DFT results

crystal & symmetry & case & theory & result & measured \\
\hline
monoclinic Bi3 O9 Sc1 V2 & C2/m, no. 12 & - & PBEsol+DMFT & Sommerfeld constant 59.15 mJ/(mol K²) & - \\
zinc-blende AlP & F-43m & - & r²SCAN, harmonic & band-edge frequency ratio f$_{upper}$/f$_{lower}$ of the first phononic bandgap calculated with r2SCAN (1 if no gap exists) 1; zero-point energy (ZPE) calculated with r2SCAN 57.4 meV/atom; vib. entropy (298 K, r2SCAN) 40.6 J/(mol K) & standard entropy 47 J/(mol K) (zinc blende, 298 K) \\
KLi2As & Pmmn & - & r2SCAN & molar heat capacity at constant volume at 50 K 28.0 J/(mol K); molar heat capacity at constant volume at 100 K 52.8 J/(mol K); molar heat capacity at constant volume at 200 K 78.8 J/(mol K); molar heat capacity at constant volume at 298 K 88.8 J/(mol K); molar heat capacity at constant volume at 600 K 96.8 J/(mol K); molar heat capacity at constant volume at 1000 K 98.8 J/(mol K) & - \\
orthorhombic Mo5 W6 Zr1 & Immm, no. 71 & - & r2SCAN & energy above hull (E$_{hull}$) 66 meV/atom; E$_{coh}$ per atom 6.78 eV/atom; N(E$_F$) 0.43 per eV per atom; band-structure Sommerfeld coefficient γ$_{band}$ 12.1 mJ/(mol K²); crystallographic density D$_x$ 14.34 g/cc; SOC-corrected formation energy 0.034 eV/atom & - \\
La5PTe4 & I4/mmm & - & r²SCAN+rVV10 & energy above hull (E$_{hull}$) 36 meV/atom; E$_{coh}$ per atom 5.31 eV/atom; N(E$_F$) 0.54 per eV per atom; band-structure Sommerfeld coefficient γ$_{band}$ 12.7 mJ/(mol K²); crystallographic density D$_x$ 6.32 g/cc; SOC-corrected formation energy -1.834 eV/atom & - \\
cubic Li1 Pd2 Si1 & Fm-3m, no. 225 & - & PBEsol+DMFT & Sommerfeld constant 3.404 mJ/(mol K²) & - \\
tetragonal Ca1 Co2 Ge1 Si1 & I4mm, no. 107 & - & r2SCAN & energy above hull (E$_{hull}$) 19 meV/atom; E$_{coh}$ per atom 4.49 eV/atom; N(E$_F$) 0.33 per eV per atom; band-structure Sommerfeld coefficient γ$_{band}$ 3.85 mJ/(mol K²); crystallographic density D$_x$ 5.61 g/cc & - \\
B2 CoBe & - & - & PBEsol, harmonic & PBEsol first phonon gap edge ratio (upper/lower, 1 if gapless) 1.76; PBEsol zero-point energy 66.7 meV/atom; PBEsol vibrational entropy S$_{vib}$ at 298 K 36.0 J/(mol K); PBEsol harmonic phonon heat capacity per unit volume at 298 K 3.752 MJ/(m³·K) & - \\
YVO4 & I41/amd & element: O & r²SCAN, harmonic & band-edge frequency ratio f$_{upper}$/f$_{lower}$ of the first phononic bandgap calculated with r2SCAN (1 if no gap exists) 1.52; zero-point energy (ZPE) calculated with r2SCAN 72.6 meV/atom; vib. entropy (298 K, r2SCAN) 115.2 J/(mol K); r2SCAN O-projected mean phonon frequency ⟨ω⟩ 432 cm^-1; oxygen mean force constant ⟨F⟩ calculated with r2SCAN 246 N/m; 1D u$_{rms}$(O) at 0 K (r2SCAN) 0.0606 angstrom & - \\
HfPdGa & P-62c & - & r2SCAN & energy above hull (E$_{hull}$) 5 meV/atom; E$_{coh}$ per atom 5.18 eV/atom; N(E$_F$) 0.34 per eV per atom; band-structure Sommerfeld coefficient γ$_{band}$ 2.43 mJ/(mol K²); crystallographic density D$_x$ 11.52 g/cc; SOC-corrected formation energy -0.749 eV/atom & - \\
orthorhombic BeSeO$_3$·H$_2$O & P2$_1$2$_1$2$_1$, no. 19 & - & r2SCAN & phonon contribution to the entropy (T = 50 K) 8.8 J/(mol K); phonon contribution to the entropy (T = 100 K) 29.6 J/(mol K); phonon contribution to the entropy (T = 200 K) 72.8 J/(mol K); phonon contribution to the entropy (T = 298 K) 112.0 J/(mol K); phonon contribution to the entropy (T = 600 K) 206.4 J/(mol K); phonon contribution to the entropy (T = 1000 K) 291.2 J/(mol K) & - \\
211 MAX phase V$_2$AlC & - & - & PBEsol+DMFT & Sommerfeld constant 7.272 mJ/(mol K²) & Sommerfeld coefficient 9.08 mJ/(mol K²) (MAX phase, low-temperature heat capacity) \\